Calculated properties

r2SCAN with HSE06 band edges gives a Ni_i center in beta-Ga2O3 (C2/m, monoclinic) (in the growth that favours it most) (remark: further charges may be stable) a formation energy E_f of the defect with charge +4 for a Fermi level at the top of the valence band of -4.08 eV, a formation energy E_f of the defect with charge +3 for a Fermi level at the top of the valence band of -3.31 eV, a formation energy E_f of the defect with charge +1 for a Fermi level at the top of the valence band of 0.07 eV and a formation energy E_f of the defect with charge 0 for a Fermi level at the top of the valence band of 3.50 eV.

r2SCAN+rVV10 with HSE06 band edges gives S vacancy in Ba5Se4S (Immm) (in the growth that favours it most) (remark: further charges may be stable) a formation energy E_f of the defect with charge +2 for a Fermi level at the top of the valence band of -4.06 eV, a formation energy E_f of the defect with charge +1 for a Fermi level at the top of the valence band of -2.50 eV and a formation energy E_f of the defect with charge 0 for a Fermi level at the top of the valence band of 0.28 eV.

r2SCAN+rVV10 with HSE06 band edges predicts that a V_S center in hexagonal MoW3S8 (P-6m2, hexagonal) (site 2h at 1/3 2/3 0.44, in the growth that favours it most) has a formation energy E_f of the defect with charge 0 for a Fermi level at the top of the valence band of 1.69 eV, a formation energy E_f of the defect with charge -1 for a Fermi level at the top of the valence band of 2.51 eV and a formation energy E_f of the defect with charge -2 for a Fermi level at the top of the valence band of 4.10 eV.

r2SCAN with HSE06 band edges predicts that a Zn_Al center in tetragonal AlZn2CuSe4 (I-42m, tetragonal) (in the growth that favours it most) has a formation energy E_f of the defect with charge 0 for a Fermi level at the top of the valence band of 1.00 eV and a formation energy E_f of the defect with charge -1 for a Fermi level at the top of the valence band of 1.11 eV.

r2SCAN with HSE06 band edges predicts that a v_V center in orthorhombic VScO4 (Cmcm, orthorhombic) (in the growth that favours it most) (remark: further charges may be stable) has a formation energy E_f of the defect with charge +2 for a Fermi level at the top of the valence band of 2.43 eV, a formation energy E_f of the defect with charge +1 for a Fermi level at the top of the valence band of 4.16 eV, a formation energy E_f of the defect with charge 0 for a Fermi level at the top of the valence band of 5.95 eV, a formation energy E_f of the defect with charge -1 for a Fermi level at the top of the valence band of 8.51 eV and a formation energy E_f of the defect with charge -2 for a Fermi level at the top of the valence band of 11.32 eV.